Computed values

When P-3m1 MgCl2(0001) on F-43m GaAs(110) is calculated with r2SCAN+rVV10 with HSE06 band edges, the valence offset (film less substrate) is -3.83 eV and the conduction offset (film less substrate) is 1.87 eV. We ran DFT-r2SCAN on Au6ORb12 (R-3, no. 148) and found that its electrons per atom (filled shells, Rb 4p) is 6.0, its band centre from the Fermi level (filled shells, Rb 4p) is -13.10 eV, its electrons per atom (filled shells, Au 5d) is 9.9, its band centre from the Fermi level (filled shells, Au 5d) is -4.17 eV, its electrons per atom (filled shells, O 2p) is 5.3 and its band centre from the Fermi level (filled shells, O 2p) is -1.83 eV. When P21/c Ba3As14(001) on P2/c MgWO4(010) is calculated with r2SCAN+rVV10 with HSE06 band edges, the valence offset (film less substrate) is 1.50 eV and the conduction offset (film less substrate) is -1.56 eV. We ran DFT (LDA) on Zn substituting for Ni (site 1 of 2) in Pt5Ni3 (P4/mmm) (16.7% Zn) and found that its density of states within about 0.4 eV of the Fermi level is 1.409 states/eV per atom, its spin polarisation near the Fermi level is -16.49 % and its largest spin moment on one atom is 0.561 μB. We ran DFT-r2SCAN on the IrSi/O-terminated diamond(110) interface and found that its interface energy is 0.56 J/m². We ran DFT-r2SCAN on GeNiY2 (P2_1/m, no. 11) and found that its states at the Fermi level per eV per atom of its element (Y 4d) is 0.26, its states at the Fermi level per eV per atom of its element (Ni 3d) is 0.17, its states at the Fermi level per eV per atom of its element (Ge 4s) is 0.007 and its states at the Fermi level per eV per atom of its element (Ge 4p) is 0.21. We ran DFT-r2SCAN on Al5C3N (P6_3/mmc, no. 194) (at 600 K) and found that its lattice thermal conductivity within one 100 nm grain (a) is 7.2 W/(m K), its lattice thermal conductivity within one 100 nm grain (b) is 7.2 W/(m K) and its lattice thermal conductivity within one 100 nm grain (c) is 5.7 W/(m K). We ran r2SCAN with spin–orbit coupling on TiV4Mn5 (P4/mmm) and found that its orbital moments (spins along c, Ti) is -0.011 μB. We ran DFT-r2SCAN on AlSeY2 (Cmcm, no. 63) and found that its volume is 25 Å³ per atom. We ran DFT-r2SCAN on Y3Si5 on 6H-SiC(000-1) and found that its interface energy is 1.90 J/m². When La4O12Zr3 (P1, no. 1) is calculated with DFT-r2SCAN, the static dielectric constant is 26. When Ga2Te5 (I4/m) (temperature: 300) is calculated with Boltzmann equation in the hybrid HSE06+D3, the mean lattice thermal conductivity at 300 K by the Boltzmann equation in HSE06 is 3.19 W/(m K), the lattice thermal conductivity in its worst direction at 300 K by the Boltzmann equation in HSE06 is 2.88 W/(m K), the ratio of the best direction's lattice thermal conductivity to the worst's at 300 K by the Boltzmann equation in HSE06 is 1.32, the mean width of the phonons, as a share of their frequency, at 300 K by the Boltzmann equation in HSE06 is 1.22 % and the share of the lattice thermal conductivity that is tunnelling between modes at 300 K by the Boltzmann equation in HSE06 is 1.65 %.